DFT results

r²SCAN with HSE06 band edges run on CuAu-ordered CuInS2 (P-4m2), vanadium dopant on a Cu site, in the growth that favours it most (remark: further charges may be stable) finished: defect formation energy at the valence band maximum (q = +2) = -0.04 eV, defect formation energy at the valence band maximum (q = +1) = 0.56 eV
r²SCAN+rVV10 with HSE06 band edges run on Ag2BeSnSe4 (I-4), Sn antisite on the Ag site (Sn_Ag), site 2a at 0 0 0, in the growth that favours it most (remark: further charges may be stable) finished: defect formation energy at the valence band maximum (q = +3) = 0.66 eV, defect formation energy at the valence band maximum (q = +2) = 0.61 eV, defect formation energy at the valence band maximum (q = +1) = 0.70 eV, defect formation energy at the valence band maximum (q = 0) = 2.09 eV, defect formation energy at the valence band maximum (q = -1) = 3.45 eV
r²SCAN with HSE06 band edges run on BaTe4O9 (C2/c), interstitial Ba, in the growth that favours it most (remark: further charges may be stable) finished: defect formation energy at the valence band maximum (q = +1) = 2.59 eV, defect formation energy at the valence band maximum (q = 0) = 5.86 eV
r²SCAN with HSE06 band edges run on BaSbO2Cl (Cmcm), Eu on Sb's site, in the growth that favours it most (remark: further charges may be stable) finished: defect formation energy at the valence band maximum (q = 0) = 1.07 eV, defect formation energy at the valence band maximum (q = -1) = 3.41 eV, defect formation energy at the valence band maximum (q = -2) = 7.48 eV
r²SCAN+rVV10 with HSE06 band edges run on ordered Hg0.5Cd0.5S (Pmn2_1), S antisite on the Cd site (S_Cd), in the growth that favours it most (remark: further charges may be stable) finished: defect formation energy at the valence band maximum (q = +2) = 0.89 eV, defect formation energy at the valence band maximum (q = +1) = 1.08 eV, defect formation energy at the valence band maximum (q = 0) = 1.86 eV
r²SCAN with HSE06 band edges run on ZnS (P3m1), Al dopant on a Zn site (Al_Zn), site 1b at 1/3 2/3 0.38, in the growth that favours it most finished: defect formation energy at the valence band maximum (q = +1) = -2.02 eV, defect formation energy at the valence band maximum (q = 0) = 1.33 eV, defect formation energy at the valence band maximum (q = -1) = 5.17 eV
r²SCAN with HSE06 band edges run on Ca3N2 (R-3c), C on N's site, in the growth that favours it most finished: defect formation energy at the valence band maximum (q = +1) = 2.51 eV, defect formation energy at the valence band maximum (q = 0) = 3.62 eV, defect formation energy at the valence band maximum (q = -1) = 5.10 eV
r²SCAN with HSE06 band edges run on SrCaSi (Pnma), Ca antisite on the Sr site (Ca_Sr), in the growth that favours it most finished: defect formation energy at the valence band maximum (q = 0) = 0.06 eV
r²SCAN with HSE06 band edges run on CaAg2O4 (I4_1/a), Ca self-interstitial (Ca_i), in equilibrium with the phases into which the crystal would decompose (remark: further charges may be stable) finished: defect formation energy at the valence band maximum (q = +1) = 2.56 eV, defect formation energy at the valence band maximum (q = 0) = 4.34 eV
r²SCAN with HSE06 band edges run on Bi25GaO39 (P1), Ni dopant on a Ga site (Ni_Ga), in the growth that favours it most finished: defect formation energy at the valence band maximum (q = 0) = 0.94 eV, defect formation energy at the valence band maximum (q = -1) = 2.86 eV, defect formation energy at the valence band maximum (q = -2) = 6.21 eV
r²SCAN with HSE06 band edges run on CaGeO3 (P-1), Li dopant on a Ca site (Li_Ca), site 2i at 0.28 0.89 0.87, in the growth that favours it most finished: defect formation energy at the valence band maximum (q = +1) = 1.52 eV, defect formation energy at the valence band maximum (q = 0) = 1.82 eV, defect formation energy at the valence band maximum (q = -1) = 3.51 eV
r²SCAN with HSE06 band edges run on LaHPo (P-6m2), interstitial Li, in the growth that favours it most finished: defect formation energy at the valence band maximum (q = +1) = -1.76 eV, defect formation energy at the valence band maximum (q = 0) = 0.45 eV